Simulation summary

r2SCAN gives Ba4 O19 Sb6 [I23] a volume per atom of 15.1 Å^3/atom.
r2SCAN gives Ca8IrIn2 [C2/m] an abs. cross section per particle volume (small sphere in water, 400–700 nm) of 29 μm²/μm³ and an abs. cross section per particle volume (small sphere in water, 700–1350 nm) of 6.4 μm²/μm³.
HSE06+BSE gives Al1 Ga4 In1 N6 [P3] (uniaxial [0001] strain of -0.5%) a power reflection coefficient at 589 nm of 18.26 % and a n(589 nm) of 2.492.
derived from diffusion Monte Carlo on cohesion (with LDA's fixed nodes) and from the RPA on formation and cohesion (on r²SCAN's orbitals) predicts that Be1 Mg1 Te2 [I-42d] has a RPA underestimation of the cohesive energy of 0.19 eV atom⁻¹.
HSE06 gives B1 Ga1 In1 P3 [P6_3mc] (biaxially strained by -2% in the (0001) plane) a volume per atom of 18.3 Å^3/atom.
r2SCAN gives Y5Ru19P12 [P-62m] an average Bader volume of Y of 13.9 Å³, an average Bader volume of Ru of 15.6 Å³ and an average Bader volume of P of 13.8 Å³.
r2SCAN predicts that Ag2 Al1 Ba2 [C2/c] has a resistivity–mean free path product along the worst axis of 35.4 ×10⁻¹⁶ Ω m².
PBEsol predicts that Ag1 Au1 In4 [P-6m2] (superlattice period 1 + 1) has an electronic DOS in a window of about ±0.4 eV centered on the Fermi energy of 0.339 states/eV per atom and a highest Γ-point phonon frequency of the simulation cell of 155.6 1/cm.
r2SCAN predicts that Ir6 Nb1 Zr1 [P4/mmm] (remark: metallic, and in good metals electrons carry most of the heat) has a B/G ratio of 1.60, a speed of sound (longitudinal) of 5.59 km/s, a speed of sound (transverse waves) of 3.26 km/s, a vm of 3.62 km/s, a Debye temperature of 436 K and a κ_min of 1.1 W/(m·K).
the study of adsorption in HSE06 (starting from r²SCAN's structures) gives the (0001) facet of C2 Hf3 Zn1 [P6_3/mmc] a DFT-HSE06 adsorption energy of atomic hydrogen of -1.54 eV, a DFT-HSE06 adsorption energy of atomic nitrogen of -2.97 eV and a hydrogen adsorption energy minus nitrogen adsorption energy with the HSE06 hybrid functional of 1.43 eV.
r2SCAN gives In6 Mg5 [P-1] a colour parameter L* of 89, a CIELAB a* of -1, a b* value of -3 and a C* (CIELAB color) of 4.
DD-RSH-CAM predicts that a Li substitutional on Ca (LiCa) in Ba3 Ca2 N6 Si2 [C2/c] (remark: further charges may be stable) has an ε(0/-) − Ev of 0.76 eV and an Ec − ε(0/-) of 2.35 eV.
r2SCAN predicts that Ge substituting for Si (site 2 of 2) in BaSi2 [R-3m] (1 in 16) has an electronic DOS in a window of about ±0.4 eV centered on the Fermi energy of 0.274 states/eV per atom.
r2SCAN predicts that the (021) facet of Ge1 In2 Sr3 [Cmcm] (terminated by In over Sr and In) has a workfunction of 3.19 eV.
r2SCAN predicts that Cr1 Na3 Np2 S6 [C2/m] has a calculated band gap of 0.21 eV.
r²SCAN+rVV10 gives K4 La1 Np3 S8 [R-3m] a distance to the convex hull of 0.0 meV atom⁻¹, an atomisation energy per atom of 4.96 eV atom⁻¹, a density of 4.78 g/cm³ and a formation energy with SOC of -1.973 eV atom⁻¹.